First-principles data

According to r2SCAN meta-GGA, rhombohedral Ba₃CaO₆Ru [R3̄c, #167] has a volume of 16.2 Å³/atom.
According to r²SCAN+rVV10, SnTiSe2Te2 [P2/m] has a volume of 27.6 Å³/atom.
At the r²SCAN+rVV10 level, Sn2TeAt2 [R-3m] (remark: without LO-TO splitting) shows a highest zone-center phonon of 132 cm-1.
According to r2SCAN meta-GGA, orthorhombic AuRh₂Y₆ [Immm, #71] has a plasma frequency of 1.56 eV, a rms Fermi velocity of 1.54 ×10⁵ m/s, a resistivity times mean free path of 34.0 ×10⁻¹⁶ Ω m², a lowest plasma frequency of 1.40 eV, a highest plasma frequency of 1.71 eV and a resistivity times mean free path along best axis of 29.7 ×10⁻¹⁶ Ω m².